Calculated properties

With MACE-MPA-0 (machine-learned potential), we obtain for ZrTaC2 [P4/mmm] a unit cell volume of 48.20 Å³ and a number of atoms in the cell of 4.
Calculations on VCr2C2 [Cmcm] with r2SCAN meta-GGA yield a unit cell volume of 192.4 Å³, a number of formula units Z of 4 and a volume per atom of 9.620 Å³.